Calculated properties

crystal; symmetry; method; result
CaAu₂GeS₄; I222; r²SCAN+rVV10; "nearest neighbours (Ge–S) 2.25 Å; nearest neighbours (Au–S) 2.32 Å; nearest neighbours (Ca–S) 2.79 Å"
Gd₃ScO₆; R-3; r2SCAN; "nearest neighbours (Sc–O) 2.11 Å; nearest neighbours (Gd–O) 2.26 Å"
Ba₂CuMgV₂F₁₄; C2/c; r²SCAN+U; "nearest neighbours (V–F) 1.89 Å; nearest neighbours (Cu–F) 1.92 Å; nearest neighbours (Mg–F) 2.07 Å; nearest neighbours (Ba–F) 2.64 Å"
LiTlPbCl₆; P-31c; r²SCAN+rVV10; "nearest neighbours (Li–Cl) 2.55 Å; nearest neighbours (Tl–Cl) 2.60 Å; nearest neighbours (Pb–Cl) 2.89 Å"
CsKFe₂I₈; C2/m; r²SCAN+U+rVV10; "nearest neighbours (Fe–I) 2.55 Å; nearest neighbours (K–I) 3.60 Å; nearest neighbours (Cs–I) 3.80 Å"
CoInF₆; P-1; r²SCAN+U; "nearest neighbours (Co–F) 1.90 Å; nearest neighbours (In–F) 2.07 Å"
Ag2CuMnF8; I-4m2; r²SCAN+U; "nearest neighbours (Cu–F) 1.80 Å; nearest neighbours (Mn–F) 1.83 Å; nearest neighbours (Ag–F) 2.27 Å"
SrPaF6; Fm-3m; r2SCAN; "nearest neighbours (Pa–F) 2.20 Å; nearest neighbours (Sr–F) 2.42 Å"